Formula; Symmetry; Method; Result
Au4Ag4Ge; I4/mmm; OFR2; "unit cell volume 306.1 Å³; number of atoms in the cell 18"
ZnAl3GeN5; Cm; r2SCAN; unit cell volume (Z = 8) 862.4 Å³
Bi2Ge2O7; C2/m; r2SCAN+D3(BJ)-ATM; "unit cell volume 319.8 Å³; number of atoms in the cell 22; volume per atom 14.54 Å³"
Sc8As4PS3; R-3m; r2SCAN; unit cell volume (hexagonal axes, 48 atoms) 924.0 Å³
tungsten trioxide; R-3c; r2SCAN; "unit cell volume (hexagonal axes) 315.4 Å³; number of formula units Z 6"
HoCu3CrTi3O12; R-3; r2SCAN+U; "unit cell volume (hexagonal axes, Z = 3) 601.8 Å³; volume per atom 10.03 Å³"
NiV2S4; P-3m1; r2SCAN+rVV10; unit cell volume (Z = 1) 104.4 Å³
Li2F; P-3m1; PBE; "unit cell volume 36.80 Å³; number of formula units Z 1"